DFT results

Rh (111) deposited on TiO₂ (001) (anatase structure); r²SCAN+rVV10; interlayer distance at the interface 1.96 Å
K (110) deposited on MgO (001) (rock salt structure); r²SCAN+rVV10; interlayer distance at the interface 3.65 Å
Ni (001) deposited on CaCO₃ (10−14) (calcite structure); r²SCAN+rVV10; interlayer distance at the interface 2.05 Å
In (101) deposited on LaPO₄ (010) (monazite structure); r²SCAN+rVV10; interlayer distance at the interface 2.40 Å
Ru (0001) deposited on PbF₂ (111) (fluorite structure); r²SCAN+rVV10; interlayer distance at the interface 2.21 Å
Pt (111) deposited on HfO₂ (210) (polar orthorhombic hafnia structure); r²SCAN+rVV10; interlayer distance at the interface 2.00 Å
Pt(001) on ZnAl2O4(001) (spinel structure); r²SCAN+rVV10; interlayer distance at the interface 1.49 Å
Ir(111) on NaCl(001) (rock salt structure); r²SCAN+rVV10; interlayer distance at the interface 2.71 Å
Ti (0001) deposited on LiYF₄ (112) (scheelite structure); r²SCAN+rVV10; interlayer distance at the interface 1.52 Å
Au (001) deposited on Mg₂SiO₄ (100) (olivine structure); r²SCAN+rVV10; interlayer distance at the interface 2.13 Å
Au (001) deposited on Sr₂TiO₄ (001) (K2NiF4 structure); r²SCAN+rVV10; interlayer distance at the interface 2.53 Å
Ru(0001) on KCl(110) (rock salt structure); r²SCAN+rVV10; interlayer distance at the interface 2.70 Å
Ag (001) deposited on YPO₄ (100) (zircon structure); r²SCAN+rVV10; interlayer distance at the interface 2.18 Å
CuZn(110) on Al2O3(11−20) (corundum structure); r²SCAN+rVV10; interlayer distance at the interface 2.01 Å
Rh(111) on TiSi2(010) (C49 structure); r²SCAN+rVV10; interlayer distance at the interface 1.75 Å
Au (111) deposited on ZnTiO₃ (0001) (ilmenite structure); r²SCAN+rVV10; interlayer distance at the interface 2.31 Å